According to r²SCAN, intermetallic CaYPd2 [P4/mmm] has a R(450 nm) of 38 %, a R(550 nm) of 57 %, a R(633 nm) of 70 % and a R(650 nm) of 72 %.

According to r²SCAN, the (112) surface of ZrMoO4 [I41/amd] has a surface energy per unit area of 1.1 J m-2.